Ti3Al5 [Cmmm] by HSE06 hybrid DFT (remark: doubtful: it includes the strain energy of another functional's geometry) → formation enthalpy -0.4 eV/atom
FRb [Pm-3m, #221] by r2SCAN meta-GGA → first-neighbor distance r(Rb–F) 2.92 Å
CuGeNbO5 [P2_1/c, #14], non-spin-polarized by r2SCAN meta-GGA → atomic volume 13 Å3/atom
La2Sb [P4/nmm] by r2SCAN+rVV10 → 11 component of the elastic stiffness tensor in Voigt notation 88.1 GPa, 12 component of the elastic stiffness tensor in Voigt notation 29.4 GPa, 13 component of the elastic stiffness tensor in Voigt notation 36.2 GPa, 33 component of the elastic stiffness tensor in Voigt notation 112 GPa, 44 component of the elastic stiffness tensor in Voigt notation 26.8 GPa, 66 component of the elastic stiffness tensor in Voigt notation 42.2 GPa
PdAuGe2 [P-3m1] by r2SCAN meta-GGA → electronic density of states at the Fermi level N(EF) 0.29 per eV per atom
Cd7ZnTe8 [F-43m], (110) surface, ending in Te over half a plane of Cd4Te2 and Cd3ZnTe4 by r2SCAN+rVV10 → outward relaxation of surface Te atoms relative to the slab center -0.01 Å
ZnAl6Si2 [C2/m], (310) surface by r2SCAN+rVV10 → specific surface energy 1.0 J/m2
brownmillerite In2O5Sr2 [Ima2, #46] by r2SCAN meta-GGA (remark: signs depend on the cell's orientation) → electronic EO coefficient r33^el 0.05 pm/V, electronic EO coefficient r13^el 0.55 pm/V, electronic EO coefficient r51^el 0.57 pm/V, electronic EO coefficient r23^el 0.15 pm/V, electronic EO coefficient r42^el 0.15 pm/V
Co9LaSc2 [R-3m, #166] by r2SCAN meta-GGA → density ρ 7.47 g/cm^3
Mn2CoGe [Imm2] by r2SCAN meta-GGA → 1D u_rms(Mn) at 0 K 0.043 Å, 1D u_rms(Co) at 0 K 0.044 Å, 1D u_rms(Ge) at 0 K 0.041 Å
Cu4Ge3SiSr2 [P-4m2, #115] by r2SCAN meta-GGA → wavelength of the dip in R(λ) 440 nm, reflectance at the dip 27 %
La0.5Bi0.5Al0.5Sc0.5O3/KNbO3 interface, strained to KNbO3 (001) by a dielectric-dependent hybrid + spin-orbit coupling → valence-band edge of the first layer above that of the second layer 0.548 eV, calculated energy gap of the first layer 3.943 eV, calculated energy gap of the second layer 2.889 eV
LiBi4Nb3O14 [C2/c] by HSE06 with spin-orbit coupling → Rashba contribution to the spin texture at the conduction band edge (HSE06) 0.00 %, valley splitting Δv of the valence band edge at the HSE06 level 0.000 meV, Eg^dir − Eg (HSE06+SOC) 0.06 eV
TiNiSi4 [P4/mmm] by r2SCAN meta-GGA → intrinsic resistivity at 300 K 16 μΩ·cm
Ga7InO12 [P-1, #2] by r2SCAN meta-GGA → mean Bader basin volume V_Bader of In 11.2 Å^3, mean Bader basin volume V_Bader of Ga 7.9 Å^3, mean Bader basin volume V_Bader of O 12.6 Å^3
amorphous Si0.91B0.09O0.42N1.02 by r2SCAN+rVV10 (remark: a learned potential made the glass) → compressional wave velocity 9.26 km/s, transverse acoustic velocity 5.35 km/s